First-principles data

- ScPd2Cd in Fm-3m: r²SCAN real part ε_1 of the complex permittivity for 633 nm light -0.57, imaginary part of the dielectric function at 633 nm 7.1
- Ga2Zn2Au7 in C2/m, #12: r²SCAN real part ε_1 of the complex permittivity for 633 nm light -14, imaginary part of the dielectric function at 633 nm 22
- PdSc6As2Se3 in C2/m, #12: r²SCAN real part ε_1 of the complex permittivity for 633 nm light 4.2, imaginary part of the dielectric function at 633 nm 5.9
- Pd4IrY5 in P4/mmm, #123: r²SCAN real part ε_1 of the complex permittivity for 633 nm light -5.8, imaginary part of the dielectric function at 633 nm 9.2
- Ga3Pt4Ba2Ge in P-4m2, #115: r²SCAN real part ε_1 of the complex permittivity for 633 nm light -11, imaginary part of the dielectric function at 633 nm 16
- MoNi6Ga in P4/mmm: r²SCAN real part ε_1 of the complex permittivity for 633 nm light -8.6, imaginary part of the dielectric function at 633 nm 34
- NiZrAs2 in P4/nmm, #129: r²SCAN real part ε_1 of the complex permittivity for 633 nm light -2.9, imaginary part of the dielectric function at 633 nm 24
- Mg2Pt5Sn in Pbam: r²SCAN real part ε_1 of the complex permittivity for 633 nm light -14, imaginary part of the dielectric function at 633 nm 36
- Rh3Fe2 in I4/mmm, #139: r²SCAN real part ε_1 of the complex permittivity for 633 nm light -2.8, imaginary part of the dielectric function at 633 nm 27
- V6YGe6 in P6/mmm, #191: r²SCAN real part ε_1 of the complex permittivity for 633 nm light 3.7, imaginary part of the dielectric function at 633 nm 17
- IrMgSi in Pnma, #62: r²SCAN real part ε_1 of the complex permittivity for 633 nm light 4.5, imaginary part of the dielectric function at 633 nm 20
- GaZn2Cu3 in Cmmm, #65: r²SCAN real part ε_1 of the complex permittivity for 633 nm light -7.2, imaginary part of the dielectric function at 633 nm 13
- CuIrBa2N in P4/mmm, #123: r²SCAN+rVV10 real part ε_1 of the complex permittivity for 633 nm light -0.72, imaginary part of the dielectric function at 633 nm 12
- BiSc4SbTe2 in P2/m, #10: r²SCAN+rVV10 real part ε_1 of the complex permittivity for 633 nm light 6.9, imaginary part of the dielectric function at 633 nm 9.1
- Pd3RhTi8 in P4/mmm, #123: r²SCAN real part ε_1 of the complex permittivity for 633 nm light -4.2, imaginary part of the dielectric function at 633 nm 30
- RuFeCaSi2 in I-4m2, #119: r²SCAN real part ε_1 of the complex permittivity for 633 nm light 3.9, imaginary part of the dielectric function at 633 nm 19